First-principles data

ScZrSe3 (scandium zirconium selenide) (space group P-6c2, hexagonal) | SevenNet-0 (machine-learned potential) | unit cell volume: 247.6 Å³ | number of formula units Z: 2
Hf3N2O3 (space group Cmc2_1, orthorhombic) | WC | unit cell volume: 443.5 Å³ | number of atoms in the cell: 32
CrTi2O6 (space group P-421m) | r2SCAN+U | unit cell volume: 182.2 Å³ | number of atoms in the cell: 18
n = 3 Ruddlesden-Popper Ca4Ti3O10 | r2SCAN+U | unit cell volume: 795.6 Å³ | number of atoms in the cell: 68
Sc3B5As8 (space group Pm, monoclinic) | PET-OMat-S (machine-learned potential) | unit cell volume: 277.1 Å³ | number of atoms in the cell: 16 | volume per atom: 17.32 Å³
C7H7BrO4 (space group P-1, triclinic) | rVV10 | unit cell volume: 397.2 Å³ | number of formula units Z: 2
CdZnSe2 (space group P3m1) | PET-OMAD-S+D3(BJ) (machine-learned potential) | unit cell volume: 97.48 Å³ | number of formula units Z: 1
RbPH (space group P1, triclinic) | AM05 | unit cell volume (6 atoms): 174.7 Å³
Mo3S2Se4 (space group P-3m1, trigonal) | r2SCAN+rVV10 | unit cell volume: 176.6 Å³ | number of formula units Z: 1
CaAl4As4S (space group P6_3mc, hexagonal) | DFT-r2SCAN | unit cell volume: 462.4 Å³ | number of atoms in the cell: 20
ZrTiMoN3 (zirconium titanium molybdenum nitride) (space group P3m1, trigonal) | MACE-MPA-0 (machine-learned potential) | unit cell volume (6 atoms): 64.71 Å³
Cd3In2GaAs3S3 (space group Cm, monoclinic) | DFT-PBEsol | unit cell volume: 611.5 Å³ | number of formula units Z: 2 | volume per atom: 25.48 Å³
Sc2RePt intermetallic (space group Fm-3m, cubic) | r2SCAN+rVV10 | unit cell volume: 270.1 Å³ | number of atoms in the cell: 16
Ba4B11O20F (space group Cmc2_1, orthorhombic) | PBE0 | unit cell volume: 1763 Å³ | number of atoms in the cell: 144
AuMo6Te6 (gold molybdenum telluride) (space group C2/m, monoclinic) | r2SCAN+rVV10 | unit cell volume (Z = 2): 654.4 Å³
Cd5Hg2S7 (cadmium mercury sulfide) (space group R3m, rhombohedral) | Stillinger-Weber (force field) | unit cell volume (hexagonal axes, Z = 3): 1047 Å³
ScTeI (space group Pmmn) | r2SCAN+D4 | unit cell volume (6 atoms): 205.3 Å³
L21 Pd2HfIn | DFT-r2SCAN | unit cell volume: 279.8 Å³ | number of formula units Z: 4
paraelectric caesium dihydrogen phosphate | revTPSS | unit cell volume: 244.0 Å³ | number of formula units Z: 2
InGa2AlTe4 (space group P3m1) | PBE+D3(BJ) | unit cell volume: 499.4 Å³ | number of formula units Z: 2
calcium indium oxide (space group Fd-3m, cubic) | DFT-r2SCAN | unit cell volume: 799.1 Å³ | number of atoms in the cell: 56
ZnHgTe2 (space group P3m1) | PET-OMAD-S (machine-learned potential) | unit cell volume: 124.9 Å³ | number of formula units Z: 1
Sc2ZrOs3Si3 (scandium zirconium osmium silicide) (space group Amm2, orthorhombic) | DFT-r2SCAN | unit cell volume: 279.5 Å³ | number of atoms in the cell: 18
Mg7CdSi4 (magnesium cadmium silicide) (space group P-43m, cubic) | DFT-r2SCAN | unit cell volume: 253.7 Å³ | number of formula units Z: 1
VRuNiPt (space group Pmmm) | DFT-r2SCAN | unit cell volume: 52.04 Å³ | number of formula units Z: 1 | volume per atom: 13.01 Å³
ScS2 (scandium sulfide) (space group C2/m, monoclinic) | DFT-r2SCAN | unit cell volume (Z = 4): 236.2 Å³ | volume per atom: 19.68 Å³
K2NaTa3O9 (space group P-3m1) | DFT-HSE06 | unit cell volume: 188.1 Å³ | number of atoms in the cell: 15
Lu3NbO7 (lutetium niobium oxide) (space group Cmcm, orthorhombic) | SevenNet-0 (machine-learned potential) | unit cell volume: 556.6 Å³ | number of atoms in the cell: 44 | volume per atom: 12.65 Å³
RbI2 (rubidium iodide) (space group I4/mmm, tetragonal) | MACE-MPA-0 (machine-learned potential) | unit cell volume (Z = 4): 679.5 Å³
Mn4NO (space group I4_1md, tetragonal) | DFT-PBEsol (remark: not the ground state) | unit cell volume (24 atoms): 240.7 Å³
Ni3AuO (nickel gold oxide) (space group Pm-3m, cubic) | PET-MAD-S 1.6 (machine-learned potential) | unit cell volume: 56.25 Å³ | number of formula units Z: 1 | volume per atom: 11.25 Å³
Sn5Ge4Si (space group Imm2) | PET-MAD-S 1.6 (machine-learned potential) | unit cell volume: 570.8 Å³ | number of formula units Z: 2